Simulation summary

We ran DFT (r2SCAN) on CaLa5Au6 [Immm] and found that its PDOS(EF) of calcium 3d orbitals per eV per atom of Ca is 0.43, its PDOS(EF) of lanthanum 5d orbitals per eV per atom of La is 0.98, its PDOS(EF) of lanthanum 4f orbitals per eV per atom of La is 0.14 and its PDOS(EF) of gold 5d orbitals per eV per atom of Au is 0.097.

When tetragonal NbO2 [I4_1/amd, #141] is calculated with DFT (r2SCAN), the PDOS(EF) of niobium 4d orbitals per eV per atom of Nb is 0.55 and the PDOS(EF) of oxygen 2p orbitals per eV per atom of O is 0.073.

We ran DFT (r2SCAN) on monoclinic MgInSn4 [P2_1/c, #14] and found that its PDOS(EF) of indium 5s orbitals per eV per atom of In is 0.12, its PDOS(EF) of indium 5p orbitals per eV per atom of In is 0.30, its PDOS(EF) of tin 5s orbitals per eV per atom of Sn is 0.086 and its PDOS(EF) of tin 5p orbitals per eV per atom of Sn is 0.43.

When orthorhombic Sr2Ag3Ga [Pmm2, #25] is calculated with DFT (r2SCAN), the PDOS(EF) of strontium 4d orbitals per eV per atom of Sr is 0.71, the PDOS(EF) of silver 4d orbitals per eV per atom of Ag is 0.048, the PDOS(EF) of gallium 4s orbitals per eV per atom of Ga is 0.048 and the PDOS(EF) of gallium 4p orbitals per eV per atom of Ga is 1.47.

When half-Heusler MgPdSb is calculated with DFT (r2SCAN), the PDOS(EF) of palladium 4d orbitals per eV per atom of Pd is 0.26, the PDOS(EF) of antimony 5s orbitals per eV per atom of Sb is 0.034 and the PDOS(EF) of antimony 5p orbitals per eV per atom of Sb is 0.74.

When orthorhombic La2Cu3Zn [Fmmm, #69] is calculated with DFT (r2SCAN), the PDOS(EF) of lanthanum 5d orbitals per eV per atom of La is 1.01, the PDOS(EF) of lanthanum 4f orbitals per eV per atom of La is 0.13, the PDOS(EF) of copper 3d orbitals per eV per atom of Cu is 0.062 and the PDOS(EF) of zinc 3d orbitals per eV per atom of Zn is 0.008.

We ran DFT (r2SCAN) on LaScNi2P2 [P-3m1] and found that its PDOS(EF) of lanthanum 5d orbitals per eV per atom of La is 0.65, its PDOS(EF) of lanthanum 4f orbitals per eV per atom of La is 0.037, its PDOS(EF) of scandium 3d orbitals per eV per atom of Sc is 0.37, its PDOS(EF) of nickel 3d orbitals per eV per atom of Ni is 0.26 and its PDOS(EF) of phosphorus 3p orbitals per eV per atom of P is 0.12.

We ran DFT (r2SCAN) on orthorhombic TaNi2P [Pnma, #62] and found that its PDOS(EF) of tantalum 5d orbitals per eV per atom of Ta is 0.29, its PDOS(EF) of nickel 3d orbitals per eV per atom of Ni is 0.17 and its PDOS(EF) of phosphorus 3p orbitals per eV per atom of P is 0.062.

We ran r2SCAN+rVV10 on tetragonal Ca2Sb [P4/nmm, #129] and found that its PDOS(EF) of calcium 3d orbitals per eV per atom of Ca is 0.12, its PDOS(EF) of antimony 5s orbitals per eV per atom of Sb is 0.005 and its PDOS(EF) of antimony 5p orbitals per eV per atom of Sb is 0.049.

We ran DFT (r2SCAN) on orthorhombic Nb6Mo5Ge [Immm, #71] and found that its PDOS(EF) of niobium 4d orbitals per eV per atom of Nb is 0.44, its PDOS(EF) of molybdenum 4d orbitals per eV per atom of Mo is 0.48, its PDOS(EF) of germanium 4s orbitals per eV per atom of Ge is 0.050 and its PDOS(EF) of germanium 4p orbitals per eV per atom of Ge is 0.24.

When tetragonal Y3RuCu2 [P4/mmm, #123] is calculated with DFT (r2SCAN), the PDOS(EF) of yttrium 4d orbitals per eV per atom of Y is 0.63, the PDOS(EF) of ruthenium 4d orbitals per eV per atom of Ru is 0.33 and the PDOS(EF) of copper 3d orbitals per eV per atom of Cu is 0.094.

We ran DFT (r2SCAN) on Y2Zn2Se [R-3m] and found that its PDOS(EF) of yttrium 4d orbitals per eV per atom of Y is 1.38, its PDOS(EF) of zinc 3d orbitals per eV per atom of Zn is 0.017 and its PDOS(EF) of selenium 4p orbitals per eV per atom of Se is 0.081.

We ran DFT (r2SCAN) on triclinic TaRh4Pt7 [P-1, #2] and found that its PDOS(EF) of tantalum 5d orbitals per eV per atom of Ta is 0.35, its PDOS(EF) of rhodium 4d orbitals per eV per atom of Rh is 1.74 and its PDOS(EF) of platinum 5d orbitals per eV per atom of Pt is 0.95.

We ran DFT (r2SCAN) on Sr5IrAu [C2/c] and found that its PDOS(EF) of strontium 4d orbitals per eV per atom of Sr is 0.47, its PDOS(EF) of iridium 5d orbitals per eV per atom of Ir is 0.12 and its PDOS(EF) of gold 5d orbitals per eV per atom of Au is 0.020.

We ran r2SCAN+rVV10 on monoclinic TiH2Te2 [C2/m, #12] and found that its PDOS(EF) of titanium 3d orbitals per eV per atom of Ti is 1.04, its PDOS(EF) of hydrogen 1s orbitals per eV per atom of H is 0.001, its PDOS(EF) of tellurium 5s orbitals per eV per atom of Te is 0.007 and its PDOS(EF) of tellurium 5p orbitals per eV per atom of Te is 0.12.

When rhombohedral BaSr2Ag9 [R-3m, #166] is calculated with DFT (r2SCAN), the PDOS(EF) of barium 5d orbitals per eV per atom of Ba is 0.86, the PDOS(EF) of strontium 4d orbitals per eV per atom of Sr is 0.75 and the PDOS(EF) of silver 4d orbitals per eV per atom of Ag is 0.062.